Computed values

Formula; Space group; Theory; Result
monoclinic FeTiF8; C2/m, #12; r²SCAN+U+rVV10; "ρ 3.46 g cm⁻³; energy relative to competing phases 30 meV/atom"
monoclinic BiGaO3; Pc, #7; r2SCAN; "ρ 7.07 g cm⁻³; energy relative to competing phases 47 meV/atom; crystal binding energy relative to isolated atoms 4.38 eV/atom"
LaPtSn; P-62m; PBE; "ρ 10.35 g cm⁻³; crystal binding energy relative to isolated atoms 5.38 eV/atom; Fermi-level density of states 0.32 per eV per atom"
rhombohedral BaMg2Mo3O12; R-3c, #167; r²SCAN+U; ρ 3.55 g cm⁻³
orthorhombic MgS2; Ibam, #72; r²SCAN+D3; "ρ 2.70 g cm⁻³; energy relative to competing phases 152 meV/atom"
tetragonal Rb2PaWO6; I4/mmm, #139; r²SCAN+U; "ρ 7.63 g cm⁻³; energy relative to competing phases 52 meV/atom"
tetragonal RhIrPt; I4mm, #107; r2SCAN; "ρ 18.81 g cm⁻³; energy relative to competing phases -2 meV/atom; crystal binding energy relative to isolated atoms 6.11 eV/atom; Fermi-level density of states 1.19 per eV per atom"
monoclinic Mn6Fe3Si3O16; C2, #5; r2SCAN; "ρ 4.77 g cm⁻³; energy relative to competing phases 61 meV/atom; crystal binding energy relative to isolated atoms 5.48 eV/atom"
rhombohedral KCaCeSbO6; R3, #146; r²SCAN+rVV10; "ρ 5.13 g cm⁻³; energy relative to competing phases 50 meV/atom; crystal binding energy relative to isolated atoms 5.41 eV/atom"
rhombohedral Sc2AsI2; R-3m, #166; optB86b-vdW; "ρ 5.08 g cm⁻³; energy relative to competing phases -78 meV/atom; Fermi-level density of states 0.35 per eV per atom"
monoclinic Sn2HfGeP4; Cm, #8; PBEsol; "ρ 5.011 g cm⁻³; mean nearest-neighbour (NN) spacing 2.407 angstrom; lattice parameter a 10.93 angstrom; unit-cell parameter b 6.956 angstrom; unit-cell parameter c 6.388 angstrom; interaxial angle β in the conventional cell 123.3 °"
orthorhombic CaBiO2Br; Cmcm, #63; r2SCAN; "ρ 6.04 g cm⁻³; energy relative to competing phases -79 meV/atom; crystal binding energy relative to isolated atoms 4.39 eV/atom"
orthorhombic Sr2Be2AsP3; Imm2, #44; r2SCAN; "ρ 3.85 g cm⁻³; energy relative to competing phases 42 meV/atom; crystal binding energy relative to isolated atoms 3.87 eV/atom"
BeFeF5; Cmc21; r²SCAN+U; "ρ 2.72 g cm⁻³; energy relative to competing phases 24 meV/atom"
Pr4Sc3Rh5O18; P21; r2SCAN; "ρ 7.01 g cm⁻³; energy relative to competing phases 33 meV/atom"
orthorhombic La2FeAlO6; Cmmm, #65; r²SCAN+U; "ρ 6.61 g cm⁻³; energy relative to competing phases 44 meV/atom"